According to r2SCAN+rVV10, ferroelectric orthorhombic ZrO₂(110) with a rhombohedral NdAlO₃(112̄0) overlayer has a work of separation of 2.55 J/m², a shortest distance across of 1.93 Å and an interface dipole of 1.92 eV.
According to r2SCAN+rVV10 with HSE06 band edges, InSe(0001) (P6̄m2) covered by orthorhombic CuTe(001) (remark: this method failed a lab check: a barrier's change between two metals on one substrate) has an electron barrier of 0.26 eV and a hole barrier of 0.84 eV.
According to DFT (PBEsol), InLaCuGa₂ (space group I4̄m2, No. 119) has a lowest optical phonon at the zone centre (negative if imaginary) of 55.88 cm⁻¹, a resistivity from phonons at 300 K (in the basal plane) of 18.20 μΩ cm, a resistivity from phonons at 300 K (along c) of 24.37 μΩ cm, an electron-phonon coupling constant λ of 0.311 and an electrons' mean free path at 300 K of 11.27 nm.
According to DFT (r2SCAN), Sr5MgIn4 (space group P4/mmm) has a mean Bader basin volume (Sr) of 22.6 Å³, a mean Bader basin volume (Mg) of 44.1 Å³ and a mean Bader basin volume (In) of 45.9 Å³.